Compound, Symmetry, Case, Theory, Result
ordered CuIn0.5Al0.5Se0.5S1.5, P1, -, DFT (PBEsol), orientationally averaged effective hole mass (harmonic average) 0.389 mₑ; VRH shear modulus G 29.24 GPa; Young's modulus E in the Hill approximation 78.06 GPa; ν_VRH 0.335; aggregate compressional wave velocity VP 5.071 km s⁻¹
cesium zinc arsenide (CsZnAs), P63/mmc, -, DFT (PBEsol), orientationally averaged effective hole mass (harmonic average) 0.076 mₑ; VRH shear modulus G 22.38 GPa; Young's modulus E in the Hill approximation 54.91 GPa; C11 86.16 GPa; C12 26.50 GPa
Li4HF3, Pm-3m, under uniaxial strain of +1.5% in the [111] direction, WC, orientationally averaged effective hole mass (harmonic average) 2.101 mₑ; strain energy 0.802 meV/atom; uniaxial normal stress (compression negative) 2.020 GPa
ordered Zr0.5Ti0.5GeO4, I-4, "(001) biaxial strain, ε = +1.2%", mBJ, orientationally averaged effective hole mass (harmonic average) 1.148 mₑ